Within r²SCAN+rVV10, TcH6F12 (space group R-3, No. 148) is found to have an energy above the convex hull of 18 meV/atom, an E_coh of 3.49 eV atom⁻¹ and a volumetric mass density of 2.72 g/cm^3.